First-principles data

## CaMg$_2$I$_3$Br$_3$ (space group P31m, #157), window: 90 400
perturbation theory for the Raman spectrum (r2SCAN, on optB88-vdW's modes) results
scattering efficiency of the strongest Raman line between 90 and 400 cm⁻¹: 279.1 10⁻⁹ per cm and steradian
scattering efficiency of all the Raman lines between 90 and 400 cm⁻¹, longitudinal ones aside: 318.7 10⁻⁹ per cm and steradian
share of the strongest Raman line between 90 and 400 cm⁻¹ in the area of all above 50 cm⁻¹, longitudinal ones aside: 82 %